Computed values

Crystal; Symmetry; Functional; Result
CsRb5ZnFeO5; Cm; r2SCAN+U; "unit cell volume 589.4 Å³; number of atoms in the cell 26"
Ba4KSb3O; I4/mcm, No. 140; PBE; "unit cell volume (Z = 4) 1336 Å³; volume per atom 37.10 Å³"
ordered MoSe0.5S1.5; Pm, No. 6; LDA; "unit cell volume 105.1 Å³; number of atoms in the cell 6"
C11H15BO3; P-1, No. 2; r2SCAN+rVV10; "unit cell volume (60 atoms) 493.2 Å³; volume per atom 8.220 Å³"